DFT results

Calculations on AsSbSr [Pm] with r2SCAN+rVV10 yield a Sr 4d partial density of states at the Fermi level per eV per Sr atom of 0.006, a Sb 5s partial density of states at the Fermi level per eV per Sb atom of 0.002, a Sb 5p partial density of states at the Fermi level per eV per Sb atom of 0.015, an As 4s partial density of states at the Fermi level per eV per As atom of 0.002 and an As 4p partial density of states at the Fermi level per eV per As atom of 0.015.
With r2SCAN+rVV10, we obtain for the (101) face of AsSc4Te4 [C2/m] (terminated by AsSc4Te4 over AsSc4Te4) a direction-averaged surface stress (tensile positive) of 0.9 N/m.
Calculations on iron gold arsenide (Fe2Au5As3) [P2_1/c] with r2SCAN+rVV10 yield a density of 13.46 g/cm^3, a signed distance to the hull of all other phases (positive above) of 77 meV per atom, a cohesive energy of 3.81 eV atom⁻¹ and a D(E_F) of 0.27 per eV per atom.
With DFT-r2SCAN, we obtain for CePtAl5 intermetallic [P4/mmm] a reflectance at 450 nm of 50 %, a reflectance at 550 nm of 53 %, a reflectance at 633 nm of 58 % and a reflectance at 650 nm of 57 %.